First-principles data

We ran DFT-HSE06 on BaCrN3 (space group Cmcm) and found that its theoretical spin-resolved band gap (one channel) is 1.37 eV.